Calculated properties

crystal  symmetry  functional  birefringence Δn calculated with HSE06  HSE06 refractive index
zinc chromate  Cmcm  HSE06, on the structure from r2SCAN, of the electrons alone, at long wavelengths  0.167  2.005